Calculated properties

MgTiZn in P4/nmm, on the lattice of MgHfZn by PBEsol+DMFT → coefficient of the T-linear term in the electronic heat capacity 6.042 mJ/(mol K²)
Nb₂TaSiGe₅ in #5, +2.4% (001) biaxial strain, out-of-plane dimension fixed by PBEsol+DMFT → coefficient of the T-linear term in the electronic heat capacity 11.484 mJ/(mol K²)